DFT results

Calculations on Pm-3m NiAl(110) on I-42d ZnGeAs2(110) with r2SCAN+rVV10 yield a minimum atom–atom distance between film and substrate of 2.41 Å and an interface dipole (ID) of 0.38 eV.
Calculations on the TiN(100)/BaCu$_2$O$_2$(001) interface with r2SCAN+rVV10 yield a minimum atom–atom distance between film and substrate of 1.85 Å and an interface dipole (ID) of 0.954 eV.
Calculations on Im-3m Mo(110) on C2/c Y2SiO5(11-1) with r2SCAN+rVV10 yield a minimum atom–atom distance between film and substrate of 2.08 Å and an interface dipole (ID) of 2.29 eV.
Calculations on the As$_2$Te$_3$(001)/V$_2$MoO$_8$(010) interface with r2SCAN+rVV10 yield a minimum atom–atom distance between film and substrate of 1.79 Å.
With r2SCAN+rVV10, we obtain for P6/mmm SrPd5(0001) on Fd-3m Ge(111) a minimum atom–atom distance between film and substrate of 2.35 Å and an interface dipole (ID) of 0.44 eV.
With r2SCAN+rVV10, we obtain for the WSi$_2$(001)/BaTe(100) interface a minimum atom–atom distance between film and substrate of 2.67 Å and an interface dipole (ID) of 1.34 eV.
Calculations on the TiSi$_2$(010) (Cmcm)/SiO$_2$(001) (P4$_1$2$_1$2) interface with r2SCAN+rVV10 yield a minimum atom–atom distance between film and substrate of 1.90 Å and an interface dipole (ID) of -1.75 eV.
Calculations on Fm-3m LaSe(100) on F-43m SiGe(110) with r2SCAN+rVV10 yield a minimum atom–atom distance between film and substrate of 2.86 Å and an interface dipole (ID) of -2.81 eV.
Calculations on the PdCoO$_2$(0001)/RbLaO$_2$(0001) interface with r2SCAN+rVV10 yield a minimum atom–atom distance between film and substrate of 2.75 Å and an interface dipole (ID) of 6.05 eV.
Calculations on the Ir$_3$Si$_4$(100)/InN(10$\bar{1}$0) interface with r2SCAN+rVV10 yield a minimum atom–atom distance between film and substrate of 1.74 Å and an interface dipole (ID) of 0.34 eV.
With r2SCAN+rVV10, we obtain for Cmcm ZrGe2(010) on Fm-3m LiBr(100) a minimum atom–atom distance between film and substrate of 2.77 Å and an interface dipole (ID) of 0.407 eV.
With r2SCAN+rVV10, we obtain for the Sc$_4$C$_3$(110)/InP(110) interface a minimum atom–atom distance between film and substrate of 2.17 Å and an interface dipole (ID) of -1.27 eV.
With r2SCAN+rVV10, we obtain for P-3m1 TiTe2(0001) on P-3m1 CaMg2Bi2(0001) a minimum atom–atom distance between film and substrate of 2.88 Å and an interface dipole (ID) of 0.885 eV.
With r2SCAN+rVV10, we obtain for the Ti$_2$O(0001)/rhombohedral Ga$_2$O$_3$(0001) interface a minimum atom–atom distance between film and substrate of 2.12 Å and an interface dipole (ID) of 1.23 eV.
With r2SCAN+rVV10, we obtain for the DyH$_2$(111)/SnF$_3$(111) interface a minimum atom–atom distance between film and substrate of 2.09 Å and an interface dipole (ID) of -1.95 eV.
Calculations on P4/mmm TiAl(001) on Ia-3 Sc2O3(110) with r2SCAN+rVV10 yield a minimum atom–atom distance between film and substrate of 1.98 Å and an interface dipole (ID) of 2.63 eV.
Calculations on the trigonal SiO$_2$(10$\bar{1}$0)/Lu$_2$WO$_6$(101) interface with r2SCAN+rVV10 yield a minimum atom–atom distance between film and substrate of 1.62 Å.
Calculations on the CaTi$_2$O$_4$(001)/PbSe(100) interface with r2SCAN+rVV10 yield a minimum atom–atom distance between film and substrate of 2.96 Å.
Calculations on the Fe$_2$O$_3$(0001)/GaPO$_4$(0001) interface with r2SCAN+rVV10 yield a minimum atom–atom distance between film and substrate of 1.82 Å and an interface dipole (ID) of -3.91 eV.
Calculations on Fm-3m ErSb(100) on Fm-3m SrS(100) with r2SCAN+rVV10 yield a minimum atom–atom distance between film and substrate of 2.91 Å and an interface dipole (ID) of 1.98 eV.
With r2SCAN+rVV10, we obtain for the Ta(110)/Sb$_2$Te$_3$(0001) interface a minimum atom–atom distance between film and substrate of 2.72 Å and an interface dipole (ID) of 0.44 eV.
Calculations on the NbIr$_3$(100)/WO$_3$(001) interface with r2SCAN+rVV10 yield a minimum atom–atom distance between film and substrate of 2.17 Å and an interface dipole (ID) of -0.92 eV.
With r2SCAN+rVV10, we obtain for the Cu(110)/t-HfO$_2$(100) interface, fit 2 a minimum atom–atom distance between film and substrate of 1.98 Å and an interface dipole (ID) of 1.54 eV.
With r2SCAN+rVV10, we obtain for the Bi$_3$Se$_4$(0001)/Bi$_2$Se$_3$(0001) interface a minimum atom–atom distance between film and substrate of 3.62 Å and an interface dipole (ID) of -0.43 eV.